{"compound": "tin niobate", "space_group": "C2/c, #15", "system": "-3.6% uniaxial strain along [100]", "method": "revTPSS", "calculated lowest direct band-gap energy E_dir [eV]": 1.753}
{"compound": "AlMg2NaSe4", "space_group": "I-42m, #121", "method": "DFT-HSE06", "calculated lowest direct band-gap energy E_dir [eV]": 3.576}